Calculations on InCaO (P4/mmm) with DFT-r2SCAN yield a net moment per formula unit of 0.00 μB.
Calculations on Fe4NbV (F-43m) with SCAN (remark: doubtful: the cells may be in different spin or electronic states, so their differences needn't come from the stated change) yield a total spin moment of 9.66 μB per formula unit.
Calculations on PdSi26C27 (F-43m) with r2SCANh yield a net moment per formula unit of 0.00 μB.
With DFT-r2SCAN, we obtain for Mn3Pd (Pm-3n) a total spin moment of 0.00 μB/formula unit.